According to r²SCAN, the magnesium zinc oxide Mg2ZnO3 [Cmc21] has an elastic stiffness constant C44 of 52.0 GPa, an elastic stiffness constant C55 of 50.4 GPa and an elastic stiffness constant C66 of 46.2 GPa.